Computed values

Compound & Space group & Method & Result \\
\hline
monoclinic Ca$_{3}$Ga$_{2}$N$_{4}$ & C2/c & DFT-r2SCAN & 1D u$_{rms}$(Ca) at 0 K 0.049 Å; 1D u$_{rms}$(Ga) at 0 K 0.036 Å; 1D u$_{rms}$(N) at 0 K 0.056 Å \\
orthorhombic NiSeO$_{3}$ (nickel(II) selenite) & Pnma & r2SCAN+U & 1D u$_{rms}$(Ni) at 0 K 0.041 Å; 1D u$_{rms}$(Se) at 0 K 0.035 Å; 1D u$_{rms}$(O) at 0 K 0.055 Å \\
Cs2ZrCl6 & Fm-3m & r2SCAN+rVV10 & 1D u$_{rms}$(Cs) at 0 K 0.051 Å; 1D u$_{rms}$(Zr) at 0 K 0.045 Å; 1D u$_{rms}$(Cl) at 0 K 0.065 Å \\
rhombohedral CsNbF$_{6}$ (cesium hexafluoroniobate(V)) & R$\bar{3}$ & DFT-r2SCAN & 1D u$_{rms}$(Cs) at 0 K 0.052 Å; 1D u$_{rms}$(Nb) at 0 K 0.047 Å; 1D u$_{rms}$(F) at 0 K 0.082 Å \\
rhombohedral Sc$_{2}$AlMoO$_{6}$ & R3 & r2SCAN+U & 1D u$_{rms}$(Sc) at 0 K 0.040 Å; 1D u$_{rms}$(Al) at 0 K 0.043 Å; 1D u$_{rms}$(Mo) at 0 K 0.031 Å; 1D u$_{rms}$(O) at 0 K 0.052 Å \\
hexagonal NbS (niobium(II) sulfide) & P$\bar{6}$m2 & DFT-r2SCAN & 1D u$_{rms}$(Nb) at 0 K 0.034 Å; 1D u$_{rms}$(S) at 0 K 0.043 Å \\
tetragonal Li$_{2}$BaSiSe$_{4}$ & I$\bar{4}$2m & r2SCAN+rVV10 & 1D u$_{rms}$(Li) at 0 K 0.100 Å; 1D u$_{rms}$(Ba) at 0 K 0.040 Å; 1D u$_{rms}$(Si) at 0 K 0.048 Å; 1D u$_{rms}$(Se) at 0 K 0.046 Å \\
trigonal Tb$_{2}$O$_{2}$S (terbium oxysulfide) & P$\bar{3}$m1 & DFT-r2SCAN & 1D u$_{rms}$(Tb) at 0 K 0.030 Å; 1D u$_{rms}$(O) at 0 K 0.053 Å; 1D u$_{rms}$(S) at 0 K 0.048 Å \\